Simulation summary

half-Heusler YPdBi by r2SCAN => volume 24.9 Å³/atom
rhombohedral Ba3 Ce1 S6 Zr1 (R-3c, No. 167) by r²SCAN+rVV10 => volume 27.1 Å³/atom